Computed values

According to r2SCAN+rVV10, Br5ClCs6 (C2/m) has a unit cell volume (Z = 2) of 1107 Å³. According to PBE, HgSeTe2Zn2 (P3m1) has a unit cell volume of 176.7 Å³ and a number of atoms in the cell of 6.